First-principles data

Calculations on TiIn6 [Fm-3m] (lattice fixed to that of ZrIn6) with r2SCAN+D3(BJ)-ATM yield a density of states within about 0.2 eV of the Fermi level of 0.642 states/eV per atom and a spin polarisation near the Fermi level of 18.15 %.